Ti [P6/mmm], +1.2% shear strain between [11-20] and [1-100]; PET-OMat-S (machine-learned potential); total energy per atom referenced to zero strain: 0.387 meV per atom; shearing stress: 0.651 GPa
trigonal Ce₂N₂Se [P3̄m1, No. 164], -3% biaxial (0001) strain at constant perpendicular cell length; PET-OMat-S (machine-learned potential); total energy per atom referenced to zero strain: 29.09 meV per atom; average in-plane normal stress (+ tensile, − compressive): -8.983 GPa
tetragonal LaAuCuGa₂ intermetallic [P4/nmm, No. 129], +1% biaxial (001) strain at constant perpendicular cell length; PBEsol (remark: doubtful); total energy per atom referenced to zero strain: 2.450 meV per atom
triclinic BeCdGeOS₃ [P1, No. 1], +2% biaxial (010) strain at constant perpendicular cell length; PBEsol; total energy per atom referenced to zero strain: 6.549 meV per atom; average in-plane normal stress (+ tensile, − compressive): 2.739 GPa